Computed values

At the GGA-PBEsol level, vacancy-ordered double perovskite Br6PdRb2 shows a volume of the conventional unit cell (36 atoms) of 1097 Å³.
At the GGA-PBEsol level, Nb4Ti (I4/m) shows a volume of the conventional unit cell (Z = 2) of 173.2 Å³ and a volume per atom of 17.32 Å³.
At the LAK level, SnSiO4 (P-3m1) shows a volume of the conventional unit cell of 262.6 Å³ and a number of formula units Z of 2.
At the vdW-DF3-opt1 level, CsGeP (P3m1) shows a volume of the conventional unit cell (3 atoms) of 84.69 Å³.
At the rVV10 level, SSe3Ti2 (Pmm2) shows a volume of the conventional unit cell of 264.8 Å³ and a number of formula units Z of 2.
According to rVV10, Cd2O6Sn3Zn (P4mm) has a volume of the conventional unit cell of 200.3 Å³, a number of formula units Z of 1 and a volume per atom of 16.69 Å³.
According to GGA-PBE, YTiCo11 (Imm2) has a volume of the conventional unit cell of 323.7 Å³ and a number of formula units Z of 2.
At the r2SCAN meta-GGA level, SiTiY (P4/nmm) shows a volume of the conventional unit cell of 123.6 Å³, a number of atoms in the cell of 6 and a volume per atom of 20.59 Å³.
According to GGA-PBEsol, Hf6FeGa2 (P-62m) has a volume of the conventional unit cell (9 atoms) of 167.1 Å³ and a volume per atom of 18.57 Å³.
According to GGA-PBEsol, hcp Mg (P6_3/mmc) has a volume of the conventional unit cell of 44.99 Å³ and a number of atoms in the cell of 2.
According to HSE06 hybrid DFT, AgAuBaF6 (C2) has a volume of the conventional unit cell of 333.4 Å³ and a number of atoms in the cell of 18.
At the r2SCAN meta-GGA level, Ag3In2O4 (R-3m) shows a volume of the conventional unit cell (hexagonal axes) of 389.9 Å³ and a number of atoms in the cell of 27.